{"formula": "orthorhombic CuLi3O2F2", "sg": "Cmmm", "xc": "DFT-r2SCAN", "unit cell volume (16 atoms) [Å³]": 137.4}